When HfTiRuRh (space group P4mm) is calculated with DFT (r2SCAN), the calculated band-gap energy is 0.00 eV.
We ran DFT (r2SCAN) on Cu₈MgY₃ (space group R3m) and found that its principal EFG component V_zz at the Mg site is 0.07 ×10²¹ V/m², its asymmetry parameter η of the Mg EFG tensor is 0.00, its size of the Mg NMR quadrupolar coupling C_Q is 0.342 MHz and its max. NQR freq. (Mg) is 0.103 MHz.
When Au₂MnZn₅ (space group I4/mmm) is calculated with r²SCAN with spin–orbit coupling, the Au orbital moment for magnetization along the c axis is 0.006 μ_B.
When Al₃IrMg₃Si₂ (space group P6̄2m) is calculated with DFT (r2SCAN), the g(E_F) is 0.43 per eV per atom.
When O₉P₂Ti₂ (space group P1̄) is calculated with DFT (r2SCAN), the effective mass of electrons (6° from the normal to the a–c plane) is 12 m0, the electron eff. mass (8° off the (100) normal) is 27 m0 and the effective mass m_n* for electrons 6° away from the c axis is 35 m0.
When BaLa₂Se₃ (space group P3̄m1) is calculated with optB88-vdW, the wavenumber of the lowest-lying optical phonon at the Brillouin zone centre (negative if imaginary) is 74.70 cm⁻¹.
When α-OPb (space group P4/nmm) (temperature: 600 K) is calculated with r²SCAN+rVV10, the κ_lat is 3.4 W/m-K, the lattice contribution to thermal conductivity in the isotopically pure limit is 3.4 W/m-K, the κ_lat (grain size 100 nm) is 2.9 W/m-K, the thermal diffusivity of the lattice is 1.7 mm²/s, the C_V is 2.02 MJ/(m³ K) and the C_v-weighted anharmonic phonon linewidth as % of frequency is 7.2.
We ran DFT (r2SCAN) on ScSnTi₂ (space group Cmcm) and found that its second-order elastic constant C11 is 134 GPa, its second-order elastic constant C12 is 55.0 GPa, its second-order elastic constant C13 is 84.3 GPa, its second-order elastic constant C22 is 187 GPa, its second-order elastic constant C23 is 55.4 GPa and its second-order elastic constant C33 is 129 GPa.
When LiCoAs (space group P4/nmm) is calculated with r²SCAN with spin–orbit coupling, the MCA constant is 0.61 MJ/m³.
When the (112) surface plane of SiY (space group I4₁/amd) is calculated with r²SCAN+rVV10, the surface energy γ is 1.24 J/m².
In the lab, CdO3Ti (R-3) shows a density of 5.8 g/cm³ (ilmenite). We ran DFT (r2SCAN) on ilmenite CdO₃Ti (space group R3̄) and found that its energy above the ground-state hull is 0.0 meV atom⁻¹, its atomisation energy per atom is 5.40 eV atom⁻¹ and its crystal density is 5.85 g/cc.
We ran hybrid DFT (HSE06) on Cs4Pb3F10 (space group I4/mmm) and found that its calculated direct band gap is 4.09 eV.